Computed values

C₈H₂₄Br₂N₄ (#14)
functional: r2SCAN+rVV10
hole mass (at 2° from [101]): 3.0 m_e
hole mass (along b): 6.4 m_e
hole mass (at 25° from [10−1]): 14 m_e